Formula, Symmetry, Theory, Result
Zn2FeSbO6, R3, r2SCAN+U, elastic constant (C11) 342 GPa; elastic constant (C12) 163 GPa; elastic constant (C13) 128 GPa; elastic constant (C33) 281 GPa; elastic constant (C44) 75.1 GPa; elastic constant (C14) 3.2 GPa
CeCoC2, Cc, DFT-r2SCAN, elastic constant (C11) 245 GPa; elastic constant (C12) 83.5 GPa; elastic constant (C13) 91.6 GPa; elastic constant (C22) 241 GPa; elastic constant (C23) 89.4 GPa; elastic constant (C33) 370 GPa